Within DFT (r2SCAN), EuDy₂S₄ in Pnma is found to have a root mean square displacement (RMSD) of Eu along the crystallographic a axis at 298 K of 0.113 angstrom, a square root of the b-axis mean-square displacement of Eu at 298 K of 0.089 angstrom, a √⟨u_c²⟩ of Eu at 298 K of 0.099 angstrom, a root mean square displacement (RMSD) of Dy along the crystallographic a axis at 298 K of 0.093 angstrom, a square root of the b-axis mean-square displacement of Dy at 298 K of 0.081 angstrom and a √⟨u_c²⟩ of Dy at 298 K of 0.085 angstrom.
AgRhGeS₄ in Imma was studied in DFT (r2SCAN), where its root mean square displacement (RMSD) of Ge along the crystallographic a axis at 298 K equals 0.081 angstrom, its square root of the b-axis mean-square displacement of Ge at 298 K equals 0.092 angstrom, its √⟨u_c²⟩ of Ge at 298 K equals 0.075 angstrom, its root mean square displacement (RMSD) of S along the crystallographic a axis at 298 K equals 0.080 angstrom, its square root of the b-axis mean-square displacement of S at 298 K equals 0.078 angstrom and its √⟨u_c²⟩ of S at 298 K equals 0.077 angstrom.
Within DFT (r2SCAN), AgZnIrF6 in P-31c is found to have a √⟨u_c²⟩ of Ag at 298 K of 0.117 angstrom, a root mean square atomic displacement (Ag, ⊥ c, 298 K) of 0.132 angstrom, a √⟨u_c²⟩ of Zn at 298 K of 0.155 angstrom, a root mean square atomic displacement (Zn, ⊥ c, 298 K) of 0.107 angstrom, a √⟨u_c²⟩ of Ir at 298 K of 0.129 angstrom and a root mean square atomic displacement (Ir, ⊥ c, 298 K) of 0.098 angstrom.
Within DFT (r2SCAN), Ba(SCN)Cl in P2₁/m is found to have a root mean square displacement (RMSD) of N along the crystallographic a axis at 298 K of 0.120 angstrom, a square root of the b-axis mean-square displacement of N at 298 K of 0.153 angstrom, a √⟨u_c²⟩ of N at 298 K of 0.174 angstrom, a root mean square displacement (RMSD) of S along the crystallographic a axis at 298 K of 0.120 angstrom, a square root of the b-axis mean-square displacement of S at 298 K of 0.161 angstrom and a √⟨u_c²⟩ of S at 298 K of 0.141 angstrom.
RbCaSb in P4/nmm was studied in r2SCAN+rVV10, where its √⟨u_c²⟩ of Rb at 298 K equals 0.155 angstrom, its root mean square atomic displacement (Rb, ⊥ c, 298 K) equals 0.198 angstrom, its √⟨u_c²⟩ of Ca at 298 K equals 0.143 angstrom, its root mean square atomic displacement (Ca, ⊥ c, 298 K) equals 0.114 angstrom, its √⟨u_c²⟩ of Sb at 298 K equals 0.130 angstrom and its root mean square atomic displacement (Sb, ⊥ c, 298 K) equals 0.121 angstrom.
Ca₂Mn₂O₂SeS in Cm was studied in DFT (r2SCAN), where its root mean square displacement (RMSD) of Ca along the crystallographic a axis at 298 K equals 0.104 angstrom, its square root of the b-axis mean-square displacement of Ca at 298 K equals 0.090 angstrom, its √⟨u_c²⟩ of Ca at 298 K equals 0.097 angstrom, its root mean square displacement (RMSD) of Mn along the crystallographic a axis at 298 K equals 0.102 angstrom, its square root of the b-axis mean-square displacement of Mn at 298 K equals 0.106 angstrom and its √⟨u_c²⟩ of Mn at 298 K equals 0.107 angstrom.
TeSe₅ in C2 was studied in r2SCAN+rVV10, where its square root of the b-axis mean-square displacement of Te at 298 K equals 0.132 angstrom, its √⟨u_c²⟩ of Te at 298 K equals 0.105 angstrom, its square root of the b-axis mean-square displacement of Se at 298 K equals 0.143 angstrom and its √⟨u_c²⟩ of Se at 298 K equals 0.108 angstrom.
YMgCuP2 in P3m1 was studied in DFT (r2SCAN), where its √⟨u_c²⟩ of P at 298 K equals 0.091 angstrom and its root mean square atomic displacement (P, ⊥ c, 298 K) equals 0.076 angstrom.